Simulation summary

| Formula | Space group | Method | Remark | Result |
|---|---|---|---|---|
| WMo3S7Se | P3m1 | GFN1-xTB (tight binding) | doubtful: it relaxed to a cell whose proportions differ from the given one's by over 8% | unit cell volume 213.0 Å³; number of atoms in the cell 12; volume per atom 17.75 Å³ |
| orthorhombic TaW2Sn | Ama2 | DFT (PBEsol) | - | unit-cell volume 271.1 Å³; number of atoms in the cell 16; volume per atom 16.94 Å³ |
| CsCl-type TlY | - | DFT (r2SCAN) | - | cell volume 53.87 Å³; number of formula units Z 1 |
| Zn4SSe3 | Pmmm | DFT (r2SCAN) | - | cell volume V (8 atoms) 145.1 Å³ |
| L12 HfIr3 | - | DFT (PBEsol) | - | unit cell volume (Z = 1) 60.40 Å³ |
| hexagonal AuCuFe2O4 | P-6m2 | DFT (r2SCAN) | - | unit cell volume 94.85 Å³; number of formula units Z 1 |
| tetragonal YSc3Cu4 | P4/mmm | DFT (r2SCAN) | - | unit cell volume 143.2 Å³; number of formula units Z 1 |
| AlBP2 | P-6m2 | PBE+D3(BJ) | doubtful: the cell's symmetry or starting geometry may have kept it from a lower structure | unit cell volume (Z = 4) 246.9 Å³ |
| tetragonal Ti2AgGa4Al | P4/mmm | DFT (r2SCAN) | - | volume of the conventional unit cell (8 atoms) 124.7 Å³ |
| monoclinic AgCu2F6 | C2/m | r2SCAN+U | - | cell volume V (18 atoms) 229.3 Å³; volume per atom 12.74 Å³ |
| trigonal CaH2O2 | P-3m1 | PBE+D3(BJ) | - | unit cell volume (5 atoms) 53.03 Å³ |
| tetragonal ZrTiSi | I4/mmm | hybrid DFT (HSE06) | - | volume of the conventional unit cell 208.8 Å³; number of atoms in the cell 12; volume per atom 17.40 Å³ |